Calculated properties

La3O4Br (space group P4/mmm) by rMS-RPBEl -> volume of the unit cell (Z = 1) 166.3 Å³, volume per atom 20.79 Å³